Calculated properties

BiGaAsO6 (P-31c, No. 163)
functional: r2SCAN
E_form: -1.44 eV atom⁻¹

AgSnTe3 (C2/m)
functional: r2SCAN+rVV10
maximum ρλ over the transport axes: 294 ×10⁻¹⁶ Ω m²

(001)-oriented Cu2HgGeSe2S2 surface (C2, No. 5), half a layer of Hg termination above Se
functional: r2SCAN
γ_avg: 0.39 J m⁻²
average tensile surface stress (τ_11 + τ_22)/2: 0.1 N/m

Ca2Co2Sn2C (C2/m, No. 12)
functional: r2SCAN
main component V_zz of the EFG tensor at Ca: -0.81 ×10²¹ V/m²
(V_xx − V_yy)/V_zz at the Ca site: 0.48
Ca quadrupolar coupling magnitude: 0.795 MHz
highest zero-field quadrupole resonance frequency of the Ca nuclei: 0.166 MHz
main component V_zz of the EFG tensor at Co: 3.83 ×10²¹ V/m²
(V_xx − V_yy)/V_zz at the Co site: 0.31

Hf2PtPd (Cmmm, No. 65)
functional: vdW-DF-cx
remark: doubtful: it includes the strain energy of another functional's geometry
E_form: -0.82 eV atom⁻¹

BeCdAs4 (F222, No. 22)
functional: r2SCAN+rVV10
volume per atom: 21.1 Å^3/atom

Sr2PrCu2GaO7 (Ima2)
functional: r2SCAN
stiffness matrix element C11: 191 GPa
stiffness matrix element C12: 82.2 GPa
stiffness matrix element C13: 75.9 GPa
stiffness matrix element C22: 221 GPa
stiffness matrix element C23: 82.9 GPa
stiffness matrix element C33: 243 GPa

Sb2SeS2 (C2/m, No. 12)
functional: r2SCAN+rVV10
average Sb Bader charge: 1.14 e
average Se Bader charge: -0.73 e
average S Bader charge: -0.78 e

TaSb3S8 (R-3m), at 300 K
functional: r2SCAN+rVV10
median MFP of heat-carrying phonons: 38 nm
median group velocity of heat-carrying phonons: 2.7 km/s
median lifetime of the phonons responsible for heat conduction: 18 ps

CrIr3 (Pm-3m, No. 221)
functional: PBEsol
N(E) within ~0.2 eV of E_F: 0.711 states/eV per atom
mean Fermi speed: 5.639 10⁵ m/s
electron spin polarization in an energy window around E_F: 40.57 %
maximum site-projected spin moment: 1.637 Bohr magnetons

CaLuCo2C2 (P-4m2, No. 115), double counting: fixed, bands: pbesol, kelvin: 600
functional: PBEsol+DMFT at 600 K with a fixed double counting
magnetic-ion contribution to the states at the poorer edge of the DMFT gap (0 if there is no gap or a wide band sets it): 0.00 %

Hg2ReBr8 (C2/m)
functional: r2SCAN+rVV10
energy above hull (E_hull): 16 meV per atom
cohesive energy of the solid: 2.40 eV atom⁻¹
theoretical density: 6.07 g/cm^3
formation energy with SOC: -0.447 eV atom⁻¹

FePt (001)/Ba3GeO (010)
functional: r2SCAN+rVV10 with HSE06 band edges
remark: this method failed a lab check: a barrier's change between two metals on one substrate
n-type SBH: 0.703 eV
p-type SBH: -0.122 eV

Y3Al4Ge2 (C2/m, No. 12)
functional: r2SCAN
E_form: -0.62 eV atom⁻¹

PrPt2 (Fd-3m, No. 227)
functional: r2SCAN
L*: 82
a* (CIELAB colour): -1
colour coordinate b*: 3
C* (CIELAB color): 4

Co4Al3Ge (P4/mmm), -3% biaxial strain in the (001) plane
functional: PBEsol
softest optical mode frequency at q = 0 (negative if unstable): 110.1 1/cm

Fr2RuO2F4 (C2/m, No. 12)
functional: r2SCAN
main component V_zz of the EFG tensor at Fr: -5.68 ×10²¹ V/m²
(V_xx − V_yy)/V_zz at the Fr site: 0.79
main component V_zz of the EFG tensor at Ru: -12.5 ×10²¹ V/m²
(V_xx − V_yy)/V_zz at the Ru site: 0.03
Ru quadrupolar coupling magnitude: 139 MHz
highest zero-field quadrupole resonance frequency of the Ru nuclei: 41.8 MHz

SmTiO3Cl (C2/m)
functional: r2SCAN
theoretical density: 5.02 g/cm^3
decomposition energy ΔE_d (compound minus competing phases): -7 meV per atom

Sr5Ca2Mg (Pbam, No. 55)
functional: r2SCAN
energy above hull (E_hull): 68 meV per atom
cohesive energy of the solid: 1.82 eV atom⁻¹
theoretical density: 2.33 g/cm^3

Nb15Co (Cmmm, No. 65)
functional: SevenNet-0 (machine-learned potential)
Hill-averaged shear modulus G_H: 13.32 GPa
E_Hill: 38.98 GPa
Poisson's ratio (Voigt–Reuss–Hill average): 0.463
aggregate compressional wave velocity V_P: 4.803 km/s
transverse elastic wave velocity in the polycrystal: 1.255 km/s
Debye characteristic temperature from elastic data: 163.3 K

K2LiAlH6 (R-3m, No. 166), self-localized electron
functional: r2SCAN
remark: no self-trapped carrier was found
E_ST: 0.00 eV

Nb5AlSn2 (I4/mcm)
functional: r2SCAN, with independent particles
extinction coefficient κ of the film at a wavelength of 193 nm: 1.97
Re(ñ) of the film at 193 nm: 1.98
thickness for OD 3 at 193 nm: 54 nm

BaSr2BiIBr2 (P4/mmm, No. 123)
functional: HSE06
E_form: -1.82 eV atom⁻¹

Ba2Ca(BO3)2 (C2/m, No. 12), La_Ba center
functional: r2SCAN with HSE06 band edges
N_unpaired (q = +1): 0.00
N_unpaired (q = 0): 1